* chalcopyrite AgGaS₂ in I4̄2d, #122: r2SCAN meta-GGA volume of the unit cell (Z = 4) 343.8 Å³, volume per atom 21.49 Å³
* Cu₂SeCl in I4̄2d, #122: HSE06+D3 volume of the conventional unit cell 316.5 Å³, number of formula units Z 4
* Mg₂GeSiAs₄ in I4̄2m, #121: HSE06 hybrid DFT unit-cell volume 383.7 Å³, number of formula units Z 2, volume per atom 23.98 Å³
* HfZrSe₄ in P2₁/m, #11: PBE+D3(BJ) cell volume 291.1 Å³, number of formula units Z 2
* MgCdO₂ in R3m, #160: MACE-MPA-0 (machine-learned potential) unit cell volume (hexagonal axes) 174.2 Å³, number of formula units Z 3, volume per atom 14.52 Å³
* clinocervantite (SbO₂): MACE-MPA-0 (machine-learned potential) unit-cell volume 332.1 Å³, number of atoms in the cell 24
* Ag₂NiF₄ in I4/mmm, #139: r2SCAN+rVV10 cell volume V (14 atoms) 183.7 Å³
* tetragonal LiLuF₄: HSE06 hybrid DFT volume of the unit cell 279.2 Å³, number of formula units Z 4